Calculated properties

- orthorhombic tin monosulfide (100) with a tetragonal germanium dioxide (100) overlayer: r²SCAN+rVV10 W_sep 0.374 J m⁻², shortest interatomic distance across the interface 2.87 angstrom, dipole potential step across the interface 1.25 eV
- hexagonal cobalt(0001) with a hexagonal palladium monotelluride (0001) overlayer: r²SCAN+rVV10 W_sep 2.59 J m⁻², shortest interatomic distance across the interface 2.54 angstrom, contact potential difference -0.470 eV
- F-43m ZnS(110) on R-3 MgTiO3(01-12): r²SCAN+rVV10 W_sep 0.537 J m⁻², shortest interatomic distance across the interface 2.02 angstrom, dipole potential step across the interface 1.16 eV
- tetragonal Ba2OTe(001) with a hafnium oxide (001) [Pbca] overlayer: r²SCAN+rVV10 W_sep 0.59 J m⁻², shortest interatomic distance across the interface 2.76 angstrom, dipole potential step across the interface 0.83 eV
- L-Mg2NF(001) with an ε-Cu15Si4(100) overlayer: r²SCAN+rVV10 (remark: this method failed a lab check: work of separation) W_sep 1.58 J m⁻²
- cubic aluminum phosphide (110) with a cubic cesium fluoride (100) overlayer: r²SCAN+rVV10 W_sep 0.49 J m⁻², shortest interatomic distance across the interface 1.71 angstrom, dipole potential step across the interface -1.72 eV
- orthorhombic barium germanate (001) with an anti-ThCr2Si2-type Gd2BiO2(103) overlayer: r²SCAN+rVV10 (remark: this method failed a lab check: work of separation) W_sep 0.94 J m⁻²
- cubic rubidium manganese fluoride (100) with a hexagonal indium nitride (11-20) overlayer: r²SCAN+rVV10 W_sep 1.63 J m⁻², shortest interatomic distance across the interface 2.05 angstrom, dipole potential step across the interface 0.74 eV